Compound	Symmetry	Method	Result
Rb2AgVS4	Fddd	PBE+U	cell volume (Z = 8) 1911 Å³
AuPt	#166	GGA-PBEsol	cell volume (hexagonal axes, Z = 3) 96.55 Å³
MnRe2B6	#63	r²SCAN	cell volume 311.0 Å³; number of formula units Z 4
rutile TiO2	#136	GFN1-xTB (tight binding)	cell volume 55.57 Å³; number of atoms in the cell 6